Calculated properties

formula & symmetry & case & theory & remark & result & lab value \\
\hline
CaAgF₃ & Cmmm, orthorhombic & - & r2SCAN & elastically unstable & elastic tensor component C11 107 GPa; elastic tensor component C12 51.5 GPa; elastic tensor component C13 34.8 GPa; elastic tensor component C22 69.5 GPa; elastic tensor component C23 34.0 GPa; elastic tensor component C33 87.5 GPa & - \\
magnesium sulfite & R-3, rhombohedral & - & r2SCAN & - & modulus of rigidity 39.8 GPa; Young's modulus of elasticity 102 GPa; lateral contraction ratio ν 0.28; density 2.94 g cm⁻³; bulk modulus of elasticity 78.7 GPa; elastic anisotropy index Aᵁ 0.81 & - \\
SnAt2 & - & sheet & r2SCAN & - & conduction band minimum below the vacuum level 3.83 eV & - \\
BiSc₁₅W₁₆N₄₈ & R3, rhombohedral & - & r2SCANh & - & magnetic moment per atom 0.00 μ_B/atom & - \\
IrSbS & Pca2₁, orthorhombic & - & HSE06 & - & calculated minimum direct band gap 2.358 eV & - \\
Mg₂InBi₂ & P4/mbm, tetragonal & - & r2SCAN+rVV10 & - & zz component of the Mg electric-field-gradient tensor in its principal axis system -0.49 ×10²¹ V/m²; magnesium electric field gradient (EFG) asymmetry parameter 0.45; Mg quadrupolar coupling constant CQ (absolute value) 2.37 MHz; highest ν_NQR(Mg) 0.686 MHz; zz component of the In electric-field-gradient tensor in its principal axis system 2.59 ×10²¹ V/m²; indium electric field gradient (EFG) asymmetry parameter 0.00 & - \\
TlNb₂PS₁₀ & Pc, monoclinic & - & HSE06 & - & calculated VBM–CBM gap 2.14 eV & - \\
ordered NbW₀.₅Mo₄.₅ & Immm, orthorhombic & - & HSE06 & - & calculated VBM–CBM gap 0.00 eV & - \\
Zr₄Ga₅ & I4/mmm, tetragonal & - & r2SCAN & - & density 6.99 g cm⁻³; formation energy ΔEcp relative to the most competing phases 159 meV/atom; atomization energy per atom 4.65 eV atom⁻¹; density of states at the Fermi level 0.53 per eV per atom & - \\
KNaLiAsS₄ & I-4, tetragonal & - & PET-MAD-S 1.6 (machine-learned potential) & - & ΔHf -1.02 eV atom⁻¹ & - \\
delafossite PdCoO₂ & - & - & LDA & - & density of electronic states g(E) within roughly 0.4 eV on either side of the Fermi level 0.440 states/eV per atom & - \\
La₄Ni₃RuSi₄ & P-4m2, tetragonal & - & r2SCAN & - & unscreened plasma frequency 2.29 eV; RMS Fermi velocity 2.63 ×10⁵ m/s; ρλ 27.1 ×10⁻¹⁶ Ω m²; lowest plasma frequency ωp 1.76 eV; ωp,max 2.51 eV; figure of merit ρλ along the optimal transport axis 22.0 ×10⁻¹⁶ Ω m² & - \\
TiNbAl & Pnma, orthorhombic & - & r2SCAN & - & Nb quadrupolar coupling constant CQ (absolute value) 12.2 MHz; highest ν_NQR(Nb) 2.01 MHz; zz component of the Al electric-field-gradient tensor in its principal axis system 1.51 ×10²¹ V/m²; aluminum electric field gradient (EFG) asymmetry parameter 0.58; Al quadrupolar coupling constant CQ (absolute value) 5.34 MHz; highest ν_NQR(Al) 1.51 MHz & - \\
B-type samaria & - & - & PET-OMat (a learned potential that was trained on PBE), at its own relaxed structure and not DFT's & - & ΔHf -3.42 eV atom⁻¹ & formation enthalpy -433.9 kcal/mol (monoclinic, 298.15 K) \\
AgGa₆Sn & P-1, triclinic & - & r2SCAN & - & modulus of rigidity 16.5 GPa; Young's modulus of elasticity 45.2 GPa; lateral contraction ratio ν 0.37; density 6.85 g cm⁻³; bulk modulus of elasticity 58.6 GPa; elastic anisotropy index Aᵁ 2.3 & - \\
Ca₆SO₂F₆ & P-31m, trigonal & - & DD-RSH-CAM & - & calculated minimum direct band gap 7.862 eV & - \\
a-Ge₄₃S₃₆Si₂₁ & - & - & r2SCAN+rVV10 & a learned potential made the glass & harmonic heat capacity at 100 K 0.257 kJ/(kg K); harmonic heat capacity at 150 K 0.342 kJ/(kg K); harmonic heat capacity at 200 K 0.395 kJ/(kg K); harmonic heat capacity at 250 K 0.428 kJ/(kg K); harmonic heat capacity at 300 K 0.450 kJ/(kg K); harmonic heat capacity at 400 K 0.474 kJ/(kg K) & - \\
NiPt12In3 & P4/mmm & - & r2SCAN & - & occupation n_3d per Ni atom 8.6; occupied Ni 3d band centre relative to EF -2.37 eV; occupation n_5d per Pt atom 9.0; occupied Pt 5d band centre relative to EF -3.25 eV; occupation n_5s per In atom 1.1; occupied In 5s band centre relative to EF -6.56 eV & - \\
ordered Ba₁.₅Sr₀.₅ZnWO₆ & R3m, rhombohedral & - & r2SCAN+rVV10 & - & volume per atom 13.1 A^3/atom & - \\
TiCoGe & P-62m, hexagonal & - & PBEsol+DMFT & - & largest lasting magnetic moment of any d shell in the paramagnetic regime 0.291 μB; largest equal-time local magnetic moment of any d shell 1.614 μB; quasiparticle mass enhancement factor m*/mb 1.424 & - \\
Zr₅Ga₂Si & I4/mcm, tetragonal & - & r2SCAN & - & mean net atomic charge of Zr from Bader analysis 1.05 e; mean net atomic charge of Ga from Bader analysis -1.60 e; mean net atomic charge of Si from Bader analysis -2.05 e & - \\
FeNi & C2/m, monoclinic & - & r2SCAN + SOC & - & μ₀M_spin 1.80 T & FeNi (fcc, Fm-3m): saturation magnetisation 1.6 T \\
hexagonal GST-147 & - & n-type conduction & r2SCAN + SOC & The undoped crystal's own electrons and holes change the coefficient by 10 μV/K or more up to 10¹⁸ per cm³ at 300 K, up to 10¹⁹ at 600 K and up to 10²⁰ at 900 K, and the second set's often at heavier doping and lower temperature too. Those values, of which some even have their sign reversed, hang on the gap, and on giving electrons and holes the same relaxation time. r2SCAN usually makes a gap too narrow. HSE06 gives these bands a gap of 0.10 eV & Seebeck coefficient S at T = 900 K and doping concentration 1e+21 cm⁻³ -102 μV/K & - \\
LaPd₂SnSb & P4/nmm, tetragonal & - & r2SCAN & - & imaginary dielectric function ε2 (interband only) at 0.5 eV 51; imaginary dielectric function ε2 (interband only) at 0.75 eV 40; imaginary dielectric function ε2 (interband only) at 1 eV 28; imaginary dielectric function ε2 (interband only) at 1.25 eV 20; imaginary dielectric function ε2 (interband only) at 1.5 eV 13; imaginary dielectric function ε2 (interband only) at 2 eV 16 & - \\